Computed values

r2SCAN with HSE06 band edges gives Se at the As position (Se_As) in AsIrSb (P21/c) (remark: further charges may be stable) a transition level (+1/-1) above Ev of 0.90 eV and a transition level (+1/-1) below Ec of 0.37 eV.